Computed values

DFT (r2SCAN) run on monoclinic SrPb₂Br₅Cl (#8) finished: unit-cell volume (18 atoms) = 629.0 Å³